DFT results

Q: What does r2SCAN give for Os5 Sc1 Zr4 in P4/m?
A: The volume of the unit cell is 173.2 Å³, the number of atoms in the cell is 10 and the volume per atom is 17.32 Å³.

Task: estimate the HSE06 result for Fe2 Pd1 Pt1 in P4/mmm.
Answer: unit cell volume (4 atoms) 56.55 Å³ and volume per atom 14.14 Å³

Q: What does r2SCAN give for Rb3DyTm2O6 in C2/m?
A: The cell volume V (24 atoms) is 397.9 Å³.

Q: What does SevenNet-0 (machine-learned potential) give for Nb1 O4 Ti1 in I-4m2?
A: The unit cell volume (12 atoms) is 152.1 Å³.

Task: estimate the HISS+SOC result for Ge2 Ir1 in P6/mmm.
Answer: unit cell volume (3 atoms) 47.23 Å³ and volume per atom 15.74 Å³

Task: estimate the GFN1-xTB (tight binding) result for In4Ga3AlN8 in P3m1.
Answer: cell volume V 239.3 Å³ and number of formula units Z 1

Task: estimate the PBEsol result for YLF (LiYF4).
Answer: cell volume (Z = 4) 284.2 Å³

Q: What does HSE06 give for O4 Ta1 Tl3 in Imm2?
A: The volume of the unit cell is 363.2 Å³, the number of atoms in the cell is 16 and the volume per atom is 22.70 Å³.

Q: What does MACE-MPA-0 (machine-learned potential) give for Al1 Co2 Ga1 Ir4 in P4/mmm?
A: The unit cell volume is 107.2 Å³, the number of atoms in the cell is 8 and the volume per atom is 13.39 Å³.

Q: What does PET-MAD-S 1.6 (machine-learned potential) give for Cu1 La1 Ni1 Si2 in I-4m2?
A: The unit cell volume is 164.6 Å³ and the number of atoms in the cell is 10.

Task: estimate the r2SCAN result for VAg in P4/nmm.
Answer: cell volume 61.10 Å³ and number of atoms in the cell 4

Q: What does revPBE+D3 give for Pd1 Sn2 in I41/acd?
A: The unit cell volume is 1020 Å³ and the number of atoms in the cell is 48.

Task: estimate the r2SCAN result for CaFeRuP2 in I-4m2.
Answer: cell volume V 153.4 Å³, number of formula units Z 2 and volume per atom 15.34 Å³

Task: estimate the r2SCAN+rVV10 result for Ca1 P1 Y2 in R-3m.
Answer: unit-cell volume (hexagonal axes) 379.1 Å³, number of atoms in the cell 12 and volume per atom 31.59 Å³

Task: estimate the r2SCAN+rVV10 result for BiI3 in C2/m.
Answer: unit-cell volume (16 atoms) 693.8 Å³

Task: estimate the HSE06 result for Ca1 Cu2 O3 in Cmmm.
Answer: unit cell volume 143.9 Å³, number of atoms in the cell 12 and volume per atom 11.99 Å³

Task: estimate the r2SCAN result for Mo1 Os3 in Pmmn.
Answer: cell volume (8 atoms) 115.0 Å³

Task: estimate the LDA result for Ga2PSb in R3m.
Answer: volume of the conventional unit cell (hexagonal axes) 287.7 Å³ and number of formula units Z 3

Q: What does PBEsol give for Cr1 Mg2 N4 Ta1 in P2/m?
A: The unit cell volume (8 atoms) is 78.44 Å³.

Q: What does r2SCAN+rVV10 give for F5 La1 Sr1 in P4/mmm?
A: The volume of the conventional unit cell is 95.41 Å³ and the number of atoms in the cell is 7.

Task: estimate the r2SCAN result for In5 S8 in F-43m.
Answer: cell volume (Z = 4) 1242 Å³

Task: estimate the r2SCAN result for Mg1 O4 Y2 in Fd-3m.
Answer: unit cell volume 802.2 Å³, number of formula units Z 8 and volume per atom 14.33 Å³

Q: What does r2SCAN+U+rVV10 give for Ga2 O4 Sn1 V1 in P2/c?
A: The conventional cell volume (64 atoms) is 953.0 Å³ and the volume per atom is 14.89 Å³.

Task: estimate the r2SCAN+rVV10 result for LaIr3Ge2 in P6/mmm.
Answer: unit cell volume 105.2 Å³ and number of atoms in the cell 6